DFT results

According to r²SCAN+rVV10, Hg2TeO5 in Pna21 has a unit-cell volume of 427.8 Å³ and a number of formula units Z of 4.
According to r²SCAN+rVV10, hexagonal Pd₂Si has a unit-cell volume of 125.7 Å³ and a number of formula units Z of 3.
At the r²SCAN+rVV10 level, BSe in R-3m shows a unit-cell volume (hexagonal axes) of 195.1 Å³ and a number of atoms in the cell of 12.
At the PBEsol level, AgAl₄ in R-3m shows a unit-cell volume (hexagonal axes) of 243.4 Å³ and a number of formula units Z of 3.
At the non-SCC DFTB (tight binding) level, low quartz (SiO₂) shows a unit-cell volume of 110.7 Å³ and a number of formula units Z of 3.
According to LDA, NaYIn2Br6 in R3 has a unit-cell volume (hexagonal axes, 30 atoms) of 920.5 Å³ and a volume per atom of 30.68 Å³.
At the r2SCAN level, CrRu₂Ir in Pnma shows a unit-cell volume of 215.4 Å³ and a number of atoms in the cell of 16.
According to r2SCAN, ZrTa3 in Fm-3m has a unit-cell volume (Z = 4) of 304.3 Å³.
At the r2SCAN level, AuZn₄ in I4/mmm shows a unit-cell volume of 150.4 Å³ and a number of formula units Z of 2.
At the PBEsol level, Sn2GeSi in P-4m2 shows a unit-cell volume of 110.9 Å³, a number of formula units Z of 1 and a volume per atom of 27.73 Å³.
According to r2SCAN, Cu3Au-type PtCu₃ has a unit-cell volume (Z = 1) of 50.00 Å³.
At the PBEsol level, Ca₂ZrO₄ in I4/mmm shows a unit-cell volume of 199.4 Å³, a number of atoms in the cell of 14 and a volume per atom of 14.24 Å³.
According to r2SCAN, hcp Mg has a unit-cell volume (2 atoms) of 45.17 Å³.
At the SG4 level, LaCuGa3 in Fmm2 shows a unit-cell volume of 371.6 Å³, a number of formula units Z of 4 and a volume per atom of 18.58 Å³.
According to rev-vdW-DF2, moschelite (HgI) in I4/mmm has a unit-cell volume (8 atoms) of 285.6 Å³ and a volume per atom of 35.70 Å³.
According to PBEsol, TiZrMoSi₆ in P2 has a unit-cell volume (Z = 1) of 129.6 Å³.